Simulation summary

Calculations on nickel substituting for lithium in InLi2Mg (Fm-3m) (1 out of 16) with r²SCAN yield a D(E) averaged from about 0.4 eV below to about 0.4 eV above E_F of 0.292 states/eV per atom.

Calculations on MnFeCo3Ni3 (Cccm) (+2% biaxial strain in the (001) plane) with BEEF-vdW yield a D(E) averaged from about 0.4 eV below to about 0.4 eV above E_F of 1.090 states/eV per atom, an electron spin polarization in an energy window around E_F of -38.41 % and a maximum site-projected spin moment of 3.199 μB.

Calculations on La2PtPd5 (Pbam) with PBEsol yield a D(E) averaged from about 0.4 eV below to about 0.4 eV above E_F of 0.386 states/eV per atom.

Calculations on FeSn2 (Fmmm) with v2-sregTM yield a D(E) averaged from about 0.4 eV below to about 0.4 eV above E_F of 0.406 states/eV per atom and a maximum site-projected spin moment of 1.796 μB. In experiments on FeSn2 (tetragonal, I4/mcm), the ordered moment is 1.6 μB (for Fe, neutron diffraction).